[GGA-PBE] TaSi [Cmmm]: unit cell volume (Z = 2) = 62.85 Å³, volume per atom = 15.71 Å³
[GGA-PBEsol] CrV3 [C2/m]: unit-cell volume = 99.43 Å³, number of atoms in the cell = 8
[PET-MAD-S 1.6 (machine-learned potential)] SnHgK2Se4 [I-42m]: cell volume = 464.0 Å³, number of atoms in the cell = 16
[MACE-MPA-0 (machine-learned potential)] Mn3NiLi2O8 [R-3m] (remark: not the ground state): cell volume V (hexagonal axes, Z = 3) = 434.3 Å³, volume per atom = 10.34 Å³
[r2SCAN+D3(BJ)] CaLiCl3 [Cmc21]: unit cell volume (20 atoms) = 438.5 Å³, volume per atom = 21.93 Å³
[GGA-PBE] In4NP2As [R3m]: cell volume V (hexagonal axes, Z = 3) = 588.1 Å³
[SCAN] Ta3Sb [Pm-3n]: unit cell volume = 143.9 Å³, number of atoms in the cell = 8, volume per atom = 17.99 Å³
[r²SCAN] ZnIrF7 [Imma]: unit cell volume = 543.6 Å³, number of atoms in the cell = 36
[HSE] CoCuS2 [P21/m] (remark: doubtful): conventional cell volume (Z = 2) = 129.7 Å³
[r2SCAN+U] MoTaO5 [C2/c]: cell volume V (28 atoms) = 339.4 Å³
[optB88-vdW] WS3 [P6/mmm]: unit cell volume = 334.8 Å³, number of formula units Z = 3, volume per atom = 27.90 Å³
[HSE] Ag4TiSiTe6 [Cm]: volume of the unit cell (24 atoms) = 746.9 Å³
[r2SCAN+D3(BJ)-ATM] HgCd5Se2Te4 [C2]: volume of the unit cell = 783.3 Å³, number of atoms in the cell = 24
[GGA-PBEsol] InAgLi2 [F-43m]: volume of the conventional unit cell (Z = 4) = 272.6 Å³
[HSE] AlGaZn2Ce [Imm2]: unit cell volume = 195.5 Å³, number of formula units Z = 2
[GGA-PBE] wurtzite AlAs (remark: doubtful): cell volume (4 atoms) = 94.17 Å³
[HSE] Ga2Al2Y [I4/mmm]: unit cell volume = 198.3 Å³, number of atoms in the cell = 10
[PET-OMat-S (machine-learned potential)] Au3PTe4 [I-42m]: cell volume V (Z = 2) = 487.3 Å³
[rSCAN] Pb2SbAsO4I2 [Amm2]: volume of the conventional unit cell (20 atoms) = 426.9 Å³
[CHGNet 0.3.0 (machine-learned potential)] Ga2AsSb [R3m]: cell volume V (hexagonal axes) = 639.0 Å³, number of formula units Z = 6
[PET-OMat-S (machine-learned potential)] AuAg2In [P3m1]: conventional cell volume = 78.47 Å³, number of atoms in the cell = 4
[PBE+U] Cr2SnO4 [Ama2]: unit-cell volume = 470.1 Å³, number of atoms in the cell = 28, volume per atom = 16.79 Å³
[GGA-PBE] BaSi [Cmcm]: cell volume V = 252.2 Å³, number of atoms in the cell = 8
[r2SCAN+rVV10] HoLaTl2S4 [P2/m]: volume of the conventional unit cell (8 atoms) = 216.9 Å³